Hf4S3Se3Te2 (space group P3m1)
functional: r2SCAN+rVV10
volume of the unit cell: 308.7 Å³
number of formula units Z: 1
volume per atom: 25.73 Å³

RuCoPtNi (space group Pmmm)
functional: vdW-DF-cx
volume of the unit cell: 49.69 Å³
number of formula units Z: 1

Eu2PtCu2Si5 (space group Ibam)
functional: PBE+U
volume of the unit cell: 698.4 Å³
number of atoms in the cell: 40
volume per atom: 17.46 Å³

Ni5As2 (space group Ibam)
functional: r2SCAN
volume of the unit cell: 326.7 Å³
number of atoms in the cell: 28

MoReC2Te2 (space group P2/m)
functional: SevenNet-l3i5 (machine-learned potential)
remark: doubtful: it relaxed to a cell whose proportions differ from the given one's by over 8%
volume of the unit cell (Z = 1): 110.0 Å³

cubic barium difluoride (space group Fm-3m)
functional: BLYP
volume of the unit cell (12 atoms): 255.0 Å³

Pd5Pt (space group P4/mmm)
functional: HSE06
remark: doubtful: it relaxed to a cell whose proportions differ from the given one's by over 8%
volume of the unit cell: 89.54 Å³
number of atoms in the cell: 6
volume per atom: 14.92 Å³

Ce2CdN2Se2 (space group P42/nmc)
functional: r2SCAN+rVV10
volume of the unit cell: 287.8 Å³
number of atoms in the cell: 14

wurtzite gallium bismide
functional: revPBE
volume of the unit cell (4 atoms): 140.3 Å³

Cu3Al3Se4S2 (space group Cm)
functional: r2SCAN
volume of the unit cell (24 atoms): 496.6 Å³

KBaB5O9 (space group P21/c)
functional: r2SCANh
volume of the unit cell: 794.2 Å³
number of formula units Z: 4

Ag2TeS3 (space group Cc)
functional: PBEsol
volume of the unit cell (24 atoms): 524.5 Å³
volume per atom: 21.86 Å³

BiCu4O3 (space group P-1)
functional: r2SCAN+rVV10
volume of the unit cell (Z = 10): 1062 Å³
volume per atom: 13.27 Å³

LiBa3CeMgCd4As7 (space group R3m)
functional: r2SCAN
volume of the unit cell (hexagonal axes, 51 atoms): 1381 Å³
volume per atom: 27.07 Å³

Ta4SiCN2 (space group Pmm2)
functional: optB88-vdW
volume of the unit cell: 101.1 Å³
number of formula units Z: 1

AuInTe2 (space group I-42m)
functional: MACE-MPA-0+D3(BJ) (machine-learned potential)
volume of the unit cell (Z = 4): 529.1 Å³